First-principles data

We ran GGA-PBE on PdPtF6 (R-3) and found that its unit cell volume (hexagonal axes) is 345.8 Å³ and its number of formula units Z is 3.